Calculated properties

Ti2CuZn3 [Pmm2] / DFT-r2SCAN / principal EFG component Vzz at the Cu site: 4.09 ×10²¹ V/m² / asymmetry parameter of the electric field gradient at Cu: 0.07 / magnitude of e²qQ/h at the Cu site: 21.7 MHz / highest nuclear quadrupole resonance frequency of copper: 10.9 MHz
Fe3Ti2Hf [P4/mmm, no. 123] / DFT-r2SCAN / principal EFG component Vzz at the Hf site: -2.36 ×10²¹ V/m² / asymmetry parameter of the electric field gradient at Hf: 0.00 / magnitude of e²qQ/h at the Hf site: 192 MHz / highest nuclear quadrupole resonance frequency of hafnium: 41.2 MHz / principal EFG component Vzz at the Ti site: 0.12 ×10²¹ V/m² / asymmetry parameter of the electric field gradient at Ti: 0.00
Hg3PbBr8 [C2/m, no. 12] / r2SCAN+rVV10 / principal EFG component Vzz at the Pb site: -13.0 ×10²¹ V/m² / asymmetry parameter of the electric field gradient at Pb: 0.15
ReF5 [C2/c, no. 15] / r2SCAN+rVV10 / principal EFG component Vzz at the Re site: 17.4 ×10²¹ V/m² / asymmetry parameter of the electric field gradient at Re: 0.13 / magnitude of e²qQ/h at the Re site: 815 MHz / highest nuclear quadrupole resonance frequency of rhenium: 244 MHz
Sc8Co2Bi [C2/m] / DFT-r2SCAN / principal EFG component Vzz at the Co site: 4.22 ×10²¹ V/m² / asymmetry parameter of the electric field gradient at Co: 0.73 / magnitude of e²qQ/h at the Co site: 42.8 MHz / highest nuclear quadrupole resonance frequency of cobalt: 8.65 MHz / principal EFG component Vzz at the Bi site: 24.2 ×10²¹ V/m² / asymmetry parameter of the electric field gradient at Bi: 0.29
Al3La2Li [R-3m, no. 166] / DFT-r2SCAN / principal EFG component Vzz at the Li site: -0.02 ×10²¹ V/m² / principal EFG component Vzz at the La site: 10.3 ×10²¹ V/m² / asymmetry parameter of the electric field gradient at La: 0.00 / magnitude of e²qQ/h at the La site: 51.5 MHz / highest nuclear quadrupole resonance frequency of lanthanum: 11.0 MHz / principal EFG component Vzz at the Al site: 1.90 ×10²¹ V/m²
RhS2O6F2 [P-1, no. 2] / r2SCAN+rVV10 / principal EFG component Vzz at the F site: 24.6 ×10²¹ V/m² / asymmetry parameter of the electric field gradient at F: 0.00
GaCu2AgTe4 [I-42m, no. 121] / r2SCAN+rVV10 / principal EFG component Vzz at the Ag site: 1.41 ×10²¹ V/m² / asymmetry parameter of the electric field gradient at Ag: 0.00 / principal EFG component Vzz at the Cu site: -0.15 ×10²¹ V/m² / asymmetry parameter of the electric field gradient at Cu: 0.00 / magnitude of e²qQ/h at the Cu site: 0.787 MHz / highest nuclear quadrupole resonance frequency of copper: 0.394 MHz
Ca3PdGa2 [Pnma] / DFT-r2SCAN / principal EFG component Vzz at the Pd site: 8.64 ×10²¹ V/m² / asymmetry parameter of the electric field gradient at Pd: 0.08 / magnitude of e²qQ/h at the Pd site: 138 MHz / highest nuclear quadrupole resonance frequency of palladium: 41.3 MHz
Y4PdGe3 [Pmm2] / DFT-r2SCAN / principal EFG component Vzz at the Pd site: 10.7 ×10²¹ V/m² / asymmetry parameter of the electric field gradient at Pd: 0.49 / magnitude of e²qQ/h at the Pd site: 171 MHz / highest nuclear quadrupole resonance frequency of palladium: 49.1 MHz
ordered Zn2Ga0.5Al2.5 [C2/m, no. 12] / DFT-r2SCAN / principal EFG component Vzz at the Ga site: -1.35 ×10²¹ V/m² / asymmetry parameter of the electric field gradient at Ga: 0.37 / magnitude of e²qQ/h at the Ga site: 5.57 MHz / highest nuclear quadrupole resonance frequency of gallium: 2.85 MHz
RbFr2AsF6 [Fm-3m, no. 225] / DFT-r2SCAN / principal EFG component Vzz at the Fr site: 0.00 ×10²¹ V/m² / principal EFG component Vzz at the Rb site: 0.00 ×10²¹ V/m² / principal EFG component Vzz at the As site: 0.00 ×10²¹ V/m² / principal EFG component Vzz at the F site: 6.85 ×10²¹ V/m² / asymmetry parameter of the electric field gradient at F: 0.00